We ran HSE06+D3 on elemental fluorine (F) [Cmce, #64] (remark: doubtful: two programs disagree under rVV10) and found that its unit cell volume (8 atoms) is 124.5 Å³.
When VCr₂O₆ [P2₁, #4] is calculated with r2SCAN+U, the unit cell volume (Z = 2) is 174.6 Å³ and the volume per atom is 9.700 Å³.
We ran r2SCAN on Mg₂PbO₄ [Imma, #74] and found that its unit cell volume (28 atoms) is 344.7 Å³ and its volume per atom is 12.31 Å³.
When Ge₇Sb₂Se₁₀ [Cm, #8] is calculated with rev-vdW-DF2, the unit cell volume is 913.5 Å³ and the number of atoms in the cell is 38.